When Nb (space group Im-3m) is calculated with MACE-MPA-0 (machine-learned potential), the unit cell volume (2 atoms) is 36.50 Å³ and the volume per atom is 18.25 Å³.

We ran HSE06 on CdCo16Ge7O32 (space group Cm) and found that its unit cell volume (Z = 2) is 1174 Å³.

We ran SevenNet-l3i5 (machine-learned potential) on B19 WIr and found that its unit cell volume (4 atoms) is 60.86 Å³ and its volume per atom is 15.22 Å³.

We ran r2SCAN on NaPd2Si2 (space group I4/mmm) and found that its unit cell volume is 169.4 Å³ and its number of formula units Z is 2.

We ran r2SCAN on CoSn2Si2 (space group Pmmn) and found that its unit cell volume is 1465 Å³, its number of formula units Z is 16 and its volume per atom is 18.31 Å³.

When KZrF5 (space group Immm) is calculated with r2SCAN+D3(BJ)-ATM, the unit cell volume (Z = 2) is 279.8 Å³.

We ran r2SCAN+D4 on Lu2(CN2)Cl4 (space group C2/m) and found that its unit cell volume (Z = 2) is 466.9 Å³.

We ran r2SCAN+rVV10 on ordered Ga1.5Al0.5Cl3 (space group Cmc2_1) and found that its unit cell volume is 1119 Å³ and its number of atoms in the cell is 40.

We ran PBE on MgGeSi2As4 (space group I-4) and found that its unit cell volume is 388.9 Å³, its number of atoms in the cell is 16 and its volume per atom is 24.30 Å³.

When NbRu4Al3 (space group Cmmm) is calculated with PET-MAD-S 1.6 (machine-learned potential), the unit cell volume is 446.2 Å³, the number of atoms in the cell is 32 and the volume per atom is 13.94 Å³.

When RbVO3 (space group Pbcm) is calculated with PBE+U, the unit cell volume (Z = 4) is 372.8 Å³.

When Sr2(O2)F2 (space group C2/m) is calculated with r2SCAN, the unit cell volume is 188.4 Å³ and the number of formula units Z is 2.

We ran r2SCAN on PbClBr (space group P4/nmm) and found that its unit cell volume is 185.7 Å³, its number of formula units Z is 2 and its volume per atom is 30.96 Å³.

When BaAg2Pb2 (space group I4/mmm) is calculated with HSE06, the unit cell volume (Z = 2) is 293.2 Å³.

When Ba2IrCu (space group R3m) is calculated with r2SCAN+D3(BJ), the unit cell volume (hexagonal axes, 12 atoms) is 410.2 Å³.

We ran PBEsol on In2Ga3Sb5 (space group Cm) and found that its unit cell volume is 618.2 Å³, its number of formula units Z is 2 and its volume per atom is 30.91 Å³.